Computed values

BiSbO3 [Pnnm], electrons; r2SCAN with spin–orbit coupling; Seebeck coefficient at 300 K and a carrier concentration of 1e+18 cm⁻³ -545 uV/K; Seebeck coefficient at 300 K and a carrier concentration of 1e+19 cm⁻³ -348 uV/K; Seebeck coefficient at 300 K and a carrier concentration of 1e+20 cm⁻³ -162 uV/K; Seebeck coefficient at 300 K and a carrier concentration of 1e+21 cm⁻³ -42 uV/K
Ag2MgSnS4 [P-42m], holes; HSE06 with spin–orbit coupling; Seebeck coefficient at 300 K and a carrier concentration of 1e+18 cm⁻³ 587 uV/K; Seebeck coefficient at 300 K and a carrier concentration of 1e+19 cm⁻³ 390 uV/K; Seebeck coefficient at 300 K and a carrier concentration of 1e+20 cm⁻³ 203 uV/K; Seebeck coefficient at 300 K and a carrier concentration of 1e+21 cm⁻³ 82 uV/K
CsYbBr3 [Pm-3m, no. 221], hole transport; r2SCAN with spin–orbit coupling (remark: The undoped crystal's own electrons and holes change the coefficient by 10 μV/K or more up to 10¹⁸ per cm³ at 300 K, up to 10²⁰ at 600 K and up to 10²¹ at 900 K, and the second set's often at heavier doping and lower temperature too. Those values, of which some even have their sign reversed, hang on the gap, and on giving electrons and holes the same relaxation time. r2SCAN usually makes a gap too narrow. HSE06 gives these bands a gap of 2.36 eV; The holes are so heavy that they may hop rather than move in bands, which the calculation assumes); Seebeck coefficient at 300 K and a carrier concentration of 1e+18 cm⁻³ 744 uV/K; Seebeck coefficient at 300 K and a carrier concentration of 1e+19 cm⁻³ 657 uV/K; Seebeck coefficient at 300 K and a carrier concentration of 1e+20 cm⁻³ 460 uV/K; Seebeck coefficient at 300 K and a carrier concentration of 1e+21 cm⁻³ 263 uV/K
SnGeTe2 [R3m], holes; r2SCAN with spin–orbit coupling (remark: The undoped crystal's own electrons and holes change the coefficient by 10 μV/K or more up to 10¹⁹ per cm³ at 300 K, up to 10²⁰ at 600 K and up to 10²⁰ at 900 K, and the second set's often at heavier doping and lower temperature too. Those values, of which some even have their sign reversed, hang on the overlap, and on giving electrons and holes the same relaxation time. r2SCAN can close a real gap. HSE06 gives these bands a gap of 0.05 eV); Seebeck coefficient at 300 K and a carrier concentration of 1e+18 cm⁻³ -54 uV/K; Seebeck coefficient at 300 K and a carrier concentration of 1e+19 cm⁻³ -28 uV/K; Seebeck coefficient at 300 K and a carrier concentration of 1e+20 cm⁻³ 53 uV/K; Seebeck coefficient at 300 K and a carrier concentration of 1e+21 cm⁻³ 18 uV/K
C4H5LiO2 [C2/c, no. 15], hole transport; HSE06 with spin–orbit coupling; Seebeck coefficient at 300 K and a carrier concentration of 1e+18 cm⁻³ 602 uV/K; Seebeck coefficient at 300 K and a carrier concentration of 1e+19 cm⁻³ 405 uV/K; Seebeck coefficient at 300 K and a carrier concentration of 1e+20 cm⁻³ 216 uV/K
MgSnN2 [I-42d], electrons; r2SCAN with spin–orbit coupling; Seebeck coefficient at 300 K and a carrier concentration of 1e+18 cm⁻³ -269 uV/K; Seebeck coefficient at 300 K and a carrier concentration of 1e+19 cm⁻³ -104 uV/K; Seebeck coefficient at 300 K and a carrier concentration of 1e+20 cm⁻³ -28 uV/K
CsKNa2Li12Si4O16 [I4/m, no. 87], hole transport; r2SCAN with spin–orbit coupling (remark: The holes are so heavy that they may hop rather than move in bands, which the calculation assumes); Seebeck coefficient at 300 K and a carrier concentration of 1e+18 cm⁻³ 704 uV/K; Seebeck coefficient at 300 K and a carrier concentration of 1e+19 cm⁻³ 506 uV/K; Seebeck coefficient at 300 K and a carrier concentration of 1e+20 cm⁻³ 309 uV/K; Seebeck coefficient at 300 K and a carrier concentration of 1e+21 cm⁻³ 125 uV/K
Mg2SiO4 [Cmc21], holes; HSE06 with spin–orbit coupling; Seebeck coefficient at 300 K and a carrier concentration of 1e+18 cm⁻³ 716 uV/K; Seebeck coefficient at 300 K and a carrier concentration of 1e+19 cm⁻³ 518 uV/K; Seebeck coefficient at 300 K and a carrier concentration of 1e+20 cm⁻³ 323 uV/K; Seebeck coefficient at 300 K and a carrier concentration of 1e+21 cm⁻³ 142 uV/K
Mg2HgCdSe4 [I-42m, no. 121], CB electrons; r2SCAN with spin–orbit coupling; Seebeck coefficient at 300 K and a carrier concentration of 1e+18 cm⁻³ -255 uV/K; Seebeck coefficient at 300 K and a carrier concentration of 1e+19 cm⁻³ -95 uV/K; Seebeck coefficient at 300 K and a carrier concentration of 1e+20 cm⁻³ -26 uV/K
Ag2CuAsO4 [P1, no. 1], CB electrons; HSE06 with spin–orbit coupling; Seebeck coefficient at 300 K and a carrier concentration of 1e+18 cm⁻³ -443 uV/K; Seebeck coefficient at 300 K and a carrier concentration of 1e+19 cm⁻³ -249 uV/K; Seebeck coefficient at 300 K and a carrier concentration of 1e+20 cm⁻³ -85 uV/K
Ba2SnTe3 [C2/c, no. 15], hole transport; r2SCAN with spin–orbit coupling; Seebeck coefficient at 300 K and a carrier concentration of 1e+18 cm⁻³ 685 uV/K; Seebeck coefficient at 300 K and a carrier concentration of 1e+19 cm⁻³ 487 uV/K; Seebeck coefficient at 300 K and a carrier concentration of 1e+20 cm⁻³ 293 uV/K; Seebeck coefficient at 300 K and a carrier concentration of 1e+21 cm⁻³ 114 uV/K
Ag2HgSnSe3S [Cm], electrons; r2SCAN with spin–orbit coupling (remark: The undoped crystal's own electrons and holes change the coefficient by 10 μV/K or more up to 10¹⁸ per cm³ at 600 K and up to 10¹⁹ at 900 K, and the second set's often at heavier doping and lower temperature too. Those values hang on the gap, and on giving electrons and holes the same relaxation time. r2SCAN usually makes a gap too narrow. HSE06 gives these bands a gap of 0.57 eV); Seebeck coefficient at 300 K and a carrier concentration of 1e+18 cm⁻³ -158 uV/K; Seebeck coefficient at 300 K and a carrier concentration of 1e+19 cm⁻³ -59 uV/K
BaZnAs2O7 [P2_1/c, no. 14], hole transport; r2SCAN with spin–orbit coupling (remark: The holes are so heavy that they may hop rather than move in bands, which the calculation assumes); Seebeck coefficient at 300 K and a carrier concentration of 1e+18 cm⁻³ 734 uV/K; Seebeck coefficient at 300 K and a carrier concentration of 1e+19 cm⁻³ 535 uV/K; Seebeck coefficient at 300 K and a carrier concentration of 1e+20 cm⁻³ 337 uV/K; Seebeck coefficient at 300 K and a carrier concentration of 1e+21 cm⁻³ 144 uV/K
hafnium(IV) sulfide [Fd-3m, no. 227], CB electrons; HSE06 with spin–orbit coupling; Seebeck coefficient at 300 K and a carrier concentration of 1e+18 cm⁻³ -420 uV/K; Seebeck coefficient at 300 K and a carrier concentration of 1e+19 cm⁻³ -229 uV/K; Seebeck coefficient at 300 K and a carrier concentration of 1e+20 cm⁻³ -80 uV/K; Seebeck coefficient at 300 K and a carrier concentration of 1e+21 cm⁻³ -24 uV/K
AgTiVO5 [C2/c], holes; r2SCAN with spin–orbit coupling (remark: The undoped crystal's own electrons and holes change the coefficient by 10 μV/K or more up to 10¹⁸ per cm³ at 900 K, and the second set's often at heavier doping and lower temperature too. Those values hang on the gap, and on giving electrons and holes the same relaxation time. r2SCAN usually makes a gap too narrow. HSE06 gives these bands a gap of 2.74 eV; The holes are so heavy that they may hop rather than move in bands, which the calculation assumes); Seebeck coefficient at 300 K and a carrier concentration of 1e+18 cm⁻³ 772 uV/K; Seebeck coefficient at 300 K and a carrier concentration of 1e+19 cm⁻³ 574 uV/K; Seebeck coefficient at 300 K and a carrier concentration of 1e+20 cm⁻³ 375 uV/K; Seebeck coefficient at 300 K and a carrier concentration of 1e+21 cm⁻³ 172 uV/K
CaTe2O5 [P2_1/c, no. 14], hole transport; r2SCAN with spin–orbit coupling (remark: The holes are so heavy that they may hop rather than move in bands, which the calculation assumes); Seebeck coefficient at 300 K and a carrier concentration of 1e+18 cm⁻³ 677 uV/K; Seebeck coefficient at 300 K and a carrier concentration of 1e+19 cm⁻³ 478 uV/K; Seebeck coefficient at 300 K and a carrier concentration of 1e+20 cm⁻³ 282 uV/K
BaAl2Te2Se2 [Cccm, no. 66], CB electrons; r2SCAN with spin–orbit coupling; Seebeck coefficient at 300 K and a carrier concentration of 1e+18 cm⁻³ -389 uV/K; Seebeck coefficient at 300 K and a carrier concentration of 1e+19 cm⁻³ -200 uV/K; Seebeck coefficient at 300 K and a carrier concentration of 1e+20 cm⁻³ -63 uV/K; Seebeck coefficient at 300 K and a carrier concentration of 1e+21 cm⁻³ -41 uV/K
PtAlTaO6 [P4_2nm, no. 102], CB electrons; r2SCAN with spin–orbit coupling; Seebeck coefficient at 300 K and a carrier concentration of 1e+18 cm⁻³ -432 uV/K; Seebeck coefficient at 300 K and a carrier concentration of 1e+19 cm⁻³ -240 uV/K; Seebeck coefficient at 300 K and a carrier concentration of 1e+20 cm⁻³ -88 uV/K; Seebeck coefficient at 300 K and a carrier concentration of 1e+21 cm⁻³ -76 uV/K
ordered Mg0.5Zn0.5O [I-42d, no. 122], CB electrons; HSE06 with spin–orbit coupling; Seebeck coefficient at 300 K and a carrier concentration of 1e+18 cm⁻³ -348 uV/K; Seebeck coefficient at 300 K and a carrier concentration of 1e+19 cm⁻³ -164 uV/K; Seebeck coefficient at 300 K and a carrier concentration of 1e+20 cm⁻³ -46 uV/K
Ba2ZnSb2 [Ibam, no. 72], CB electrons; HSE06 with spin–orbit coupling; Seebeck coefficient at 300 K and a carrier concentration of 1e+18 cm⁻³ -494 uV/K; Seebeck coefficient at 300 K and a carrier concentration of 1e+19 cm⁻³ -302 uV/K; Seebeck coefficient at 300 K and a carrier concentration of 1e+20 cm⁻³ -139 uV/K; Seebeck coefficient at 300 K and a carrier concentration of 1e+21 cm⁻³ -43 uV/K
shirokshinite (KNaMg2Si4O10F2), hole transport; HSE06 with spin–orbit coupling (remark: The holes are so heavy that they may hop rather than move in bands, which the calculation assumes); Seebeck coefficient at 300 K and a carrier concentration of 1e+18 cm⁻³ 740 uV/K; Seebeck coefficient at 300 K and a carrier concentration of 1e+19 cm⁻³ 542 uV/K; Seebeck coefficient at 300 K and a carrier concentration of 1e+20 cm⁻³ 344 uV/K; Seebeck coefficient at 300 K and a carrier concentration of 1e+21 cm⁻³ 148 uV/K
Ba2SrGa2As4 [C2/m], electrons; HSE06 with spin–orbit coupling; Seebeck coefficient at 300 K and a carrier concentration of 1e+18 cm⁻³ -462 uV/K; Seebeck coefficient at 300 K and a carrier concentration of 1e+19 cm⁻³ -270 uV/K; Seebeck coefficient at 300 K and a carrier concentration of 1e+20 cm⁻³ -109 uV/K; Seebeck coefficient at 300 K and a carrier concentration of 1e+21 cm⁻³ -11 uV/K
KSrNb2O6F [Immm, no. 71], hole transport; HSE06 with spin–orbit coupling; Seebeck coefficient at 300 K and a carrier concentration of 1e+18 cm⁻³ 590 uV/K; Seebeck coefficient at 300 K and a carrier concentration of 1e+19 cm⁻³ 392 uV/K; Seebeck coefficient at 300 K and a carrier concentration of 1e+20 cm⁻³ 201 uV/K; Seebeck coefficient at 300 K and a carrier concentration of 1e+21 cm⁻³ 52 uV/K
SrNb2V2O11 [Cm, no. 8], hole transport; HSE06 with spin–orbit coupling; Seebeck coefficient at 300 K and a carrier concentration of 1e+18 cm⁻³ 650 uV/K; Seebeck coefficient at 300 K and a carrier concentration of 1e+19 cm⁻³ 452 uV/K; Seebeck coefficient at 300 K and a carrier concentration of 1e+20 cm⁻³ 257 uV/K; Seebeck coefficient at 300 K and a carrier concentration of 1e+21 cm⁻³ 103 uV/K